Simulation summary

| Compound | Symmetry | Case | Functional | Remark | Result |
|---|---|---|---|---|---|
| strontium silver bismuth antimonide Sr2Ag4BiSb3 | C222 | substitutional Ga impurity at the Sb site (4-fold site), 1 in 9 | HSEsol | - | DOS within ~0.4 eV of E_F 0.238 states/eV per atom |
| Zr-Ti-V-Mo compound Zr4Ti7VMo4 | I4mm | close pair | r²SCAN | - | DOS within ~0.4 eV of E_F 1.376 states/eV per atom; pairwise interaction energy ΔE_int (positive = repulsive) 0.105 eV |
| Zr12In3Ga | P4/mmm | - | mBEEF | - | DOS within ~0.4 eV of E_F 0.899 states/eV per atom |
| lanthanum silver antimonide La5Ag2Sb | I4/mcm | neutral La vacancy (12-fold site), 32-atom cell | r2SCAN+SOC | - | DOS within ~0.4 eV of E_F 1.157 states/eV per atom |
| TaSi4C5 | P3m1 | - | HSE06 | - | DOS within ~0.4 eV of E_F 0.153 states/eV per atom |
| Mg-Pd-Ag-Au compound Mg3Pd6AgAu2 | C2/m | - | PBEsol | - | DOS within ~0.4 eV of E_F 0.505 states/eV per atom; shear modulus (VRH average) 48.42 GPa; E_Hill 130.5 GPa; highest Γ-point phonon frequency of the simulation cell 254.8 cm^-1; alloy formation enthalpy from the P4/mmm parent compounds MgPd2Ag and MgPd2Au -1.137 meV atom⁻¹; ν_VRH 0.348 |
| Co3FeSe4S4 | C2/m | - | HSE06 | - | DOS within ~0.4 eV of E_F 0.324 states/eV per atom; electron spin polarization in an energy window around E_F 5.15 %; maximum site-projected spin moment 2.544 μB |
| Ru-Fe-Al compound Ru4FeAl3 | P4/mmm | -2.25% uniaxial strain along [001] | r²SCAN | - | DOS within ~0.4 eV of E_F 0.630 states/eV per atom; maximum site-projected spin moment 2.814 μB; elastic strain energy 6.283 meV atom⁻¹; σ (uniaxial, tension positive) -6.384 GPa |
| W3NbMo2Ru3Ni3 | P-1 | - | LDA | doubtful: the average over energy may be far from the value at the Fermi level itself, and can even change the other way | DOS within ~0.4 eV of E_F 0.675 states/eV per atom |
| ordered Sn0.375Si0.125Ge0.5 | Pmm2 | - | HSE06 | - | DOS within ~0.4 eV of E_F 0.035 states/eV per atom |
| TaMoCN | P-3m1 | - | MVS | - | DOS within ~0.4 eV of E_F 0.287 states/eV per atom |
| Mg-Ta-Ni-Pd compound Mg4Ta2Ni3Pd3 | P4/mmm | - | rev-vdW-DF2 | - | DOS within ~0.4 eV of E_F 0.544 states/eV per atom |
| strontium indium oxide Sr7In3O2 | Cmmm | - | vdW-DF3-opt2 | - | DOS within ~0.4 eV of E_F 0.480 states/eV per atom |
| lutetium gallium oxide Lu5Ga3O | Fmmm | neutral Lu vacancy (4-fold site), 36-atom cell | HISS | - | DOS within ~0.4 eV of E_F 0.343 states/eV per atom |
| Mn-Fe-In compound MnFeIn | Pnma | - | r²SCAN | - | DOS within ~0.4 eV of E_F 0.523 states/eV per atom; electron spin polarization in an energy window around E_F -40.17 %; shear modulus (VRH average) 40.82 GPa; E_Hill 107.6 GPa; maximum site-projected spin moment 3.730 μB; ν_VRH 0.318 |
| ordered Sc5Sb1.5As1.5 | P-62m | substitutional P impurity at the As site, 1 in 6 | r2SCAN+SOC | - | DOS within ~0.4 eV of E_F 0.743 states/eV per atom |
| Mg2B | C2/m | - | r²SCAN | - | DOS within ~0.4 eV of E_F 0.285 states/eV per atom |
| Sc-Pd-Cu-Ag compound Sc6Pd4CuAg | I4/mmm | - | TM | - | DOS within ~0.4 eV of E_F 0.744 states/eV per atom |
| YPt6Ga | P4/mmm | Pd substituting for Pt (next to 2 Ga, 8 Pt and 2 Y), 1 in 24 | PBEsol | - | DOS within ~0.4 eV of E_F 0.590 states/eV per atom |
| D03 Fe3Si | - | substitutional Ru impurity at the Si site, 1 in 8 | r²SCAN | - | DOS within ~0.4 eV of E_F 0.751 states/eV per atom; electron spin polarization in an energy window around E_F -41.53 %; total spin magnetic moment of the cell 55.68 μB; maximum site-projected spin moment 2.684 μB |
| Mn-Ir-Co compound MnIr2Co | P4/mmm | - | mBEEF | - | DOS within ~0.4 eV of E_F 0.941 states/eV per atom; electron spin polarization in an energy window around E_F 16.50 %; maximum site-projected spin moment 3.197 μB |
| cesium uranium zirconium telluride CsUZrTe5 | Pmma | +0.75% shear strain between [001] and [010] | r²SCAN | - | DOS within ~0.4 eV of E_F 0.527 states/eV per atom; electron spin polarization in an energy window around E_F 49.58 %; maximum site-projected spin moment 2.281 μB; elastic strain energy 0.044 meV atom⁻¹; tangential stress 0.051 GPa |
| Co-Ag-Al compound CoAg6Al | P4/mmm | +2.25% biaxial strain in the (001) plane | r²SCAN | - | DOS within ~0.4 eV of E_F 0.335 states/eV per atom; maximum site-projected spin moment 1.992 μB |
| hafnium titanium vanadium selenide Hf2TiV2Se10 | P-3m1 | neutral antisite vanadium on the Hf sublattice, 45-atom cell | rVV10 | - | DOS within ~0.4 eV of E_F 0.546 states/eV per atom; electron spin polarization in an energy window around E_F 61.51 %; total spin magnetic moment of the cell 7.899 μB; maximum site-projected spin moment 1.382 μB |